First-principles data

Compound & Symmetry & Method & Result \\
\hline
pyrite-type NiAs2 & Pa-3 & PBEsol & volume of the unit cell 187.1 Å³; number of atoms in the cell 12; volume per atom 15.59 Å³ \\
orthorhombic GeSiO4 & Cmmm & HSE06 & unit cell volume 101.9 Å³; number of formula units Z 2 \\
orthorhombic Al3Ni6TiTa2 & Immm & PBEsol & unit cell volume (Z = 2) 306.9 Å³ \\
rhombohedral Al3GaNAs3 & R3m & PBEsol & conventional cell volume (hexagonal axes, 24 atoms) 474.8 Å³ \\
EuRu2As2 & I4/mmm & PET-OMat-S (machine-learned potential) & volume of the conventional unit cell (10 atoms) 190.7 Å³ \\
tetragonal GdOBr & P4/nmm & r²SCAN & unit cell volume 132.6 Å³; number of atoms in the cell 6 \\
trigonal Ag2Pt7 & P-31m & PBEsol & volume of the conventional unit cell (9 atoms) 137.5 Å³ \\
cubic CdK6Br8 & Fm-3m & r2SCAN+rVV10 & volume of the unit cell (60 atoms) 2171 Å³ \\